Formula & Theory & Remark & Result \\
\hline
yttrium dititanate (110) [Fd-3m]/germanium (110) [Fd-3m] interface & r2SCAN+rVV10 with HSE06 band edges & - & E_v(film) - E_v(substrate) -3.68 eV; E_c(film) - E_c(substrate) 0.151 eV \\
strontium pyroniobate (010) [Cmc2₁]/zinc selenide (110) [F-43m] interface & r2SCAN+rVV10 with HSE06 band edges & - & E_v(film) - E_v(substrate) -2.95 eV; E_c(film) - E_c(substrate) -1.24 eV \\
strontium zinc oxide (001) [Pnma]/bismuth dioxide (100) [C2/c] interface & r2SCAN+rVV10 with HSE06 band edges & - & E_v(film) - E_v(substrate) 1.09 eV; E_c(film) - E_c(substrate) 2.63 eV \\
indium antimonide (110) [F-43m]/SrGa₄O₇ (001) [C2/c] interface & r2SCAN+rVV10 with HSE06 band edges & - & E_v(film) - E_v(substrate) 2.81 eV; E_c(film) - E_c(substrate) -1.47 eV \\
InGaAs₂ (100) [P-4m2] [zincblende (110)]/AlGaAs₂ (100) [P-4m2] [zincblende (110)] interface & r2SCAN+rVV10 with dielectric-dependent hybrid r2SCAN band edges & not checked against measurements & E_v(film) - E_v(substrate) 0.46 eV; E_c(film) - E_c(substrate) -0.81 eV \\
P-4m2 Ga2AsP(100) [zincblende (110)] on P-3m1 SrMg2Bi2(10-11) & r2SCAN+rVV10 with HSE06 band edges & - & E_v(film) - E_v(substrate) -0.93 eV; E_c(film) - E_c(substrate) 0.27 eV \\
I-43m Ca4Al6O13(100) on I-4m2 KGa3(112) & r2SCAN+rVV10 with HSE06 band edges & - & E_v(film) - E_v(substrate) -4.51 eV; E_c(film) - E_c(substrate) 0.57 eV \\
calcium oxide (100) [Fm-3m]/zinc oxide (11-20) [P6₃mc] interface, lattice match 2 & r2SCAN+rVV10 with HSE06 band edges & - & E_v(film) - E_v(substrate) -0.308 eV; E_c(film) - E_c(substrate) 2.48 eV \\
thallium bromide (100) [Pm-3m]/titanium dioxide (112) [I4₁/amd] interface & r2SCAN+rVV10 with HSE06 band edges & - & E_v(film) - E_v(substrate) 3.02 eV; E_c(film) - E_c(substrate) 1.28 eV \\
lead selenide (110) [Fm-3m]/bismuth orthosilicate (110) [I-43d] interface & r2SCAN+rVV10 with HSE06 band edges & - & E_v(film) - E_v(substrate) 2.67 eV \\
I41/amd TiO2(112) on Cmc21 HfGeTe4(010) & r2SCAN+rVV10 with HSE06 band edges & - & E_v(film) - E_v(substrate) -3.35 eV; E_c(film) - E_c(substrate) -0.41 eV \\
lanthanum phosphide (100) [Fm-3m]/yttrium fluoride (010) [Pnma] interface & r2SCAN+rVV10 with HSE06 band edges & - & E_v(film) - E_v(substrate) 7.01 eV; E_c(film) - E_c(substrate) -3.23 eV \\
calcium bromide (010) [Pnnm]/zinc silicon arsenide (110) [I-42d] interface & r2SCAN+rVV10 with HSE06 band edges & - & E_v(film) - E_v(substrate) -2.63 eV; E_c(film) - E_c(substrate) 1.56 eV \\
gallium nitride (111)A [F-43m]/boron phosphide (111)B [F-43m] interface, lattice match 3 & r2SCAN+rVV10 with HSE06 band edges & not checked against measurements & E_v(film) - E_v(substrate) -1.67 eV; E_c(film) - E_c(substrate) -0.61 eV \\
germanium selenide (001) [Pnma]/silicon (110) [Fd-3m] interface, lattice match 2 & r2SCAN+rVV10 with HSE06 band edges & - & E_v(film) - E_v(substrate) -0.0243 eV; E_c(film) - E_c(substrate) 0.192 eV \\
KErS₂ (10-14) [R-3m]/AgIn₅Se₈ (001) [P-42m] interface & r2SCAN+rVV10 with HSE06 band edges & 4f levels left out & E_v(film) - E_v(substrate) 0.22 eV; E_c(film) - E_c(substrate) 2.23 eV \\
Bi₂Te₂Se (0001) [R-3m]/lead titanate (100) [P4mm] interface & r2SCAN+rVV10 with HSE06 band edges & - & E_v(film) - E_v(substrate) 0.285 eV; E_c(film) - E_c(substrate) -2.28 eV \\
gallium arsenide (110) [F-43m]/SiGe (110) [F-43m] interface, lattice match 2 & r2SCAN+rVV10 with HSE06 band edges & this method missed its lab check & E_v(film) - E_v(substrate) -0.29 eV; E_c(film) - E_c(substrate) 0.01 eV \\
P-4m2 CdZnTe2(001) [zincblende (100)] on I-42d CuAlTe2(001), fit 2 & r2SCAN+rVV10 with HSE06 band edges & not checked against measurements & E_v(film) - E_v(substrate) -0.24 eV; E_c(film) - E_c(substrate) -0.82 eV \\
dicalcium silicide (100) [Pnma]/beryllium oxide (11-20) [P6₃mc] interface & r2SCAN+rVV10 with HSE06 band edges & - & E_v(film) - E_v(substrate) 6.60 eV; E_c(film) - E_c(substrate) -2.32 eV \\
SrP (10-10) [P-62m]/germanium (100) [Fd-3m] interface & r2SCAN+rVV10 with HSE06 band edges & - & E_v(film) - E_v(substrate) -0.534 eV; E_c(film) - E_c(substrate) -0.0692 eV \\
hafnium disulfide (0001) [P-3m1]/Ba₄Sb₂O (001) [I4/mmm] interface & r2SCAN+rVV10 with HSE06 band edges & - & E_v(film) - E_v(substrate) -1.85 eV; E_c(film) - E_c(substrate) -0.96 eV \\
R-3 CaSnO3(0001) on R-3c LaAlO3(10-11), fit 2 & r2SCAN+rVV10 with HSE06 band edges & - & E_v(film) - E_v(substrate) -0.130 eV; E_c(film) - E_c(substrate) -0.570 eV \\
P-4m2 InGaP2(100) [zincblende (110)] on P42/mnm SnO2(110), fit 3 & r2SCAN+rVV10 with HSE06 band edges & - & E_v(film) - E_v(substrate) 2.60 eV; E_c(film) - E_c(substrate) 1.53 eV \\
aluminum tantalate (010) [Pbcn]/ScAlN₂ (110) [Pmc2₁] [wurtzite (10-10)] interface & r2SCAN+rVV10 with HSE06 band edges & - & E_v(film) - E_v(substrate) -2.21 eV; E_c(film) - E_c(substrate) -1.44 eV \\
Sr₄As₂O (001) [I4/mmm]/gallium oxide (10-11) [R-3c] interface & r2SCAN+rVV10 with HSE06 band edges & - & E_v(film) - E_v(substrate) 3.68 eV; E_c(film) - E_c(substrate) 0.79 eV \\
F-43m GaSb(110) on Fm-3m CdF2(110) & r2SCAN+rVV10 with HSE06 band edges & - & E_v(film) - E_v(substrate) 5.10 eV; E_c(film) - E_c(substrate) 0.494 eV \\
scandium phosphate (110) [I4₁/amd]/barium stannate (100) [Pm-3m] interface & r2SCAN+rVV10 with HSE06 band edges & - & E_v(film) - E_v(substrate) -0.92 eV; E_c(film) - E_c(substrate) 3.21 eV \\
lead zirconate (011) [Pbam]/tin dioxide (101) [P4₂/mnm] interface & r2SCAN+rVV10 with HSE06 band edges & - & E_v(film) - E_v(substrate) 1.88 eV; E_c(film) - E_c(substrate) 2.56 eV \\
yttrium nitride (100) [Fm-3m]/calcium sulfide (100) [Fm-3m] interface & r2SCAN+rVV10 with HSE06 band edges & - & E_v(film) - E_v(substrate) 0.90 eV; E_c(film) - E_c(substrate) -1.43 eV \\
zirconium silicate (100) [I4₁/amd]/tellurium (10-10) [P3₁21] interface & r2SCAN+rVV10 with HSE06 band edges & - & E_v(film) - E_v(substrate) -3.50 eV; E_c(film) - E_c(substrate) 2.58 eV \\
Fm-3m SrSe(100) on Pa-3 MgSe2(100) & r2SCAN+rVV10 with HSE06 band edges & - & E_v(film) - E_v(substrate) -0.729 eV; E_c(film) - E_c(substrate) -0.454 eV \\